Simulation summary

[r²SCAN+rVV10] C24H46Cl2P2Pd (P-1): me* (DOS) = 15 m0, effective DOS Nc (T = 300 K) = 1.5e+21 cm⁻³, E_CB2 − E_CB1 = 1.70 eV, hole density-of-states effective mass = 21 m0, NV (300 K) = 2.5e+21 cm⁻³, ΔE(VB1–VB2) = 0.25 eV
[r²SCAN+rVV10 with HSE06 band edges] Mg3HgSe4 (P-43m), selenium-site nitrogen (remark: further charges may be stable): (3+/+) defect level above the top of the valence band = 0.27 eV, (3+/+) defect level below the bottom of the conduction band = 2.06 eV, (+/0) defect level above the top of the valence band = 0.49 eV, (+/0) defect level below the bottom of the conduction band = 1.84 eV, (0/-) defect level above the top of the valence band = 0.53 eV, (0/-) defect level below the bottom of the conduction band = 1.80 eV